Computed values

Crystal & Symmetry & Method & Result \\
\hline
monoclinic Li3Pa2PuTe6 & C2/m & r2SCAN+rVV10 & net moment per formula unit 0.00 μB \\
TiRu8Si7 & Pm-3m & revTPSS & magnetic moment 0.00 μB per formula unit \\
cubic Na4MnH6 & Im-3m & r2SCAN & magnetic moment 0.00 μB/formula unit \\
orthorhombic CaTi2O5 & Pmmn & r2SCANh & magnetic moment 0.00 μB/formula unit \\
tetragonal ZnMnSe2 & P-4m2 & HSE06 & total spin moment 0.00 μB per formula unit \\
TaIrCo4 & F-43m & LDA & magnetic moment 4.84 μB per formula unit \\
hexagonal Zr3Ti2Mn3 & P6_3/mcm & r2SCAN & magnetic moment 4.39 μB per formula unit \\
tetragonal TiTa2W5Hg & P4/nmm & r2SCAN & total spin moment 0.00 μB/formula unit \\